Simulation summary

zincblende gallium monoarsenide [F-43m]
functional: DFT (LDA)
volume of the conventional unit cell: 176.7 Å³
number of formula units Z: 4